Calculations on alpha-arsenic selenide with r2SCAN+D3(BJ) yield a lowest optical phonon at the zone centre (negative if imaginary) of 19.09 cm⁻¹.

With DFT (PBEsol), we obtain for hexagonal Ir1 Li2 Si3 (space group P6$_3$/mmc, no. 194) a lowest optical phonon at the zone centre (negative if imaginary) of 120.3 cm⁻¹.

With r2SCAN+U+rVV10, we obtain for monoclinic Br6 Cr1 Gd1 (space group C2, no. 5) a band centre from the valence band top (filled shells, Br 4p) of -1.58 eV.

Calculations on holes in monoclinic Ba1 O8 Sn1 V2 (space group C2/m, no. 12) with HSE06 + spin-orbit coupling yield a Seebeck coefficient at 900 K (doping 1e+18 per cm³) of 794 μV/K, a Seebeck coefficient at 900 K (doping 1e+19 per cm³) of 596 μV/K, a Seebeck coefficient at 900 K (doping 1e+20 per cm³) of 398 μV/K and a Seebeck coefficient at 900 K (doping 1e+21 per cm³) of 206 μV/K.

With DFT (r2SCAN), we obtain for tetragonal O2 Pb1 Y2 (space group I4/mmm, no. 139) a quadrupole coupling size (O) of 0.758 MHz and a highest NQR line (O) of 0.227 MHz.

Calculations on trigonal Br1 I2 K3 (space group P$\bar{3}$m1, no. 164) with r2SCAN+rVV10 yield a highest phonon frequency of 152 cm-1, a highest longitudinal phonon frequency at gamma of 152 cm-1, a mean phonon frequency of 85 cm-1, a Debye temperature of the mean phonon frequency of 164 K, a widest phonon gap of 18 cm-1 and a zero point energy of 15.9 meV/atom.

With DFT (r2SCAN), we obtain for the (211) surface of YZrFe4 (space group F-43m) a surface energy of 2.00 J/m2.

Calculations on MgV2Se3 (space group P63/mcm) (gap: HSE06, wavelength: 589, thickness: 500) with r2SCAN+rVV10 with independent particles and HSE06's gap, at 589 nm yield a refractive index at 589 nm, if that lies below the direct gap of 2.77 and a birefringence at 589 nm, if that lies below the direct gap of 0.127.